DFT results

Task: estimate the r2SCAN result for La2ScAgO in P4/mmm.
Answer: CIELAB lightness L* 82, CIELAB a* -4, CIELAB b* 14 and chroma (C*ab) 14

Q: What does r2SCAN give for ZrNi15Ge4 in P4/mmm?
A: The CIELAB lightness L* is 84, the CIELAB a* is 0.00, the CIELAB b* is 9 and the chroma (C*ab) is 9.

Task: estimate the r2SCAN result for YPtCu4 in F-43m.
Answer: CIELAB lightness L* 73, CIELAB a* 10, CIELAB b* -8 and chroma (C*ab) 13

Task: estimate the r2SCAN result for Sm9Ga4 in I4/m.
Answer: CIELAB lightness L* 79, CIELAB a* 1, CIELAB b* 2 and chroma (C*ab) 2

Q: What does r2SCAN give for Li2Mn2As2H in I4/mmm?
A: The CIELAB lightness L* is 61, the CIELAB a* is 7, the CIELAB b* is -1 and the chroma (C*ab) is 7.

Task: estimate the r2SCAN result for AgAu7Zn2 in I4/mmm.
Answer: CIELAB lightness L* 92, CIELAB a* -4, CIELAB b* 17 and chroma (C*ab) 18

Task: estimate the r2SCAN result for LaZn2Al5 in Immm.
Answer: CIELAB lightness L* 85, CIELAB a* 0.00, CIELAB b* -2 and chroma (C*ab) 2

Task: estimate the r2SCAN result for La6RuIrPt2 in R3.
Answer: CIELAB lightness L* 75, CIELAB a* -1, CIELAB b* 4 and chroma (C*ab) 4

Q: What does r2SCAN give for BaAg2SnGe in I4mm?
A: The CIELAB lightness L* is 72, the CIELAB a* is 1, the CIELAB b* is -4 and the chroma (C*ab) is 4.

Q: What does r²SCAN+rVV10 give for Ba2PtIn in Cm?
A: The CIELAB lightness L* is 74, the CIELAB a* is -2, the CIELAB b* is 17 and the chroma (C*ab) is 17.

Task: estimate the r2SCAN result for Ni5AgGa4 in P4/mmm.
Answer: CIELAB lightness L* 75, CIELAB a* 4, CIELAB b* 6 and chroma (C*ab) 8

Task: estimate the r2SCAN result for MnP-type RhSb.
Answer: CIELAB lightness L* 76, CIELAB a* 0.00, CIELAB b* 6 and chroma (C*ab) 7

Q: What does r2SCAN give for Ca2Ag4GaAl3 in P-4m2?
A: The CIELAB lightness L* is 91, the CIELAB a* is -4, the CIELAB b* is 9 and the chroma (C*ab) is 10.

Task: estimate the r2SCAN result for MgTi2Co3 in P4/mmm.
Answer: CIELAB lightness L* 77, CIELAB a* 0.00, CIELAB b* -1 and chroma (C*ab) 1

Task: estimate the r2SCAN result for LaNiCuSn2 in P4/nmm.
Answer: CIELAB lightness L* 77, CIELAB a* 1, CIELAB b* 8 and chroma (C*ab) 8

Task: estimate the r2SCAN result for Mg2Pd4Pt3 in C2/m.
Answer: CIELAB lightness L* 83, CIELAB a* 0.00, CIELAB b* 3 and chroma (C*ab) 3

Q: What does r²SCAN+rVV10 give for AuSn3Se4 in I4/mmm?
A: The CIELAB lightness L* is 83, the CIELAB a* is 2, the CIELAB b* is 1 and the chroma (C*ab) is 2.

Q: What does r2SCAN give for Au3In4 in C2/m?
A: The CIELAB lightness L* is 89, the CIELAB a* is -2, the CIELAB b* is -3 and the chroma (C*ab) is 4.

Q: What does r2SCAN give for RhPdP in F-43m?
A: The CIELAB lightness L* is 78, the CIELAB a* is 0.00, the CIELAB b* is 20 and the chroma (C*ab) is 20.

Task: estimate the r2SCAN result for CeCo2As2 in I4/mmm.
Answer: CIELAB lightness L* 76, CIELAB a* -2, CIELAB b* 7 and chroma (C*ab) 8

Q: What does r2SCAN give for SrCa2Ga6 in P6/mmm?
A: The CIELAB lightness L* is 75, the CIELAB a* is 3, the CIELAB b* is 18 and the chroma (C*ab) is 18.

Task: estimate the r2SCAN result for Ti2AuIn in P4/mmm.
Answer: CIELAB lightness L* 74, CIELAB a* -1, CIELAB b* 2 and chroma (C*ab) 2

Task: estimate the r2SCAN result for Sr2PdO4 in I4/mmm.
Answer: CIELAB lightness L* 51, CIELAB a* 13, CIELAB b* 11 and chroma (C*ab) 17

Q: What does r2SCAN give for ScZr2Ni2 in C2/m?
A: The CIELAB lightness L* is 78, the CIELAB a* is 0.00, the CIELAB b* is -1 and the chroma (C*ab) is 1.

Task: estimate the r2SCAN result for Ca3Ga2 in C2/c.
Answer: CIELAB lightness L* 81, CIELAB a* 1, CIELAB b* 5 and chroma (C*ab) 5

Q: What does r2SCAN give for BaAgAl6 in P4/mmm?
A: The CIELAB lightness L* is 80, the CIELAB a* is -1, the CIELAB b* is -4 and the chroma (C*ab) is 4.

Q: What does r2SCAN give for HfPtCuZn in F-43m?
A: The CIELAB lightness L* is 69, the CIELAB a* is 19, the CIELAB b* is 7 and the chroma (C*ab) is 21.

Task: estimate the r2SCAN result for FeIr3Al4 in I4/mmm.
Answer: CIELAB lightness L* 72, CIELAB a* -2, CIELAB b* 4 and chroma (C*ab) 5

Q: What does r2SCAN give for YRh3H6 in R32?
A: The CIELAB lightness L* is 75, the CIELAB a* is -9, the CIELAB b* is 22 and the chroma (C*ab) is 24.

Q: What does r2SCAN give for MgAg6Sn2 in P4_2/mnm?
A: The CIELAB lightness L* is 86, the CIELAB a* is 2, the CIELAB b* is 2 and the chroma (C*ab) is 3.

Q: What does r2SCAN give for Ba2Au6SnSb in C2/m?
A: The CIELAB lightness L* is 80, the CIELAB a* is 2, the CIELAB b* is 3 and the chroma (C*ab) is 4.

Q: What does r2SCAN give for Ni12GaB5 in Immm?
A: The CIELAB lightness L* is 82, the CIELAB a* is -1, the CIELAB b* is 3 and the chroma (C*ab) is 3.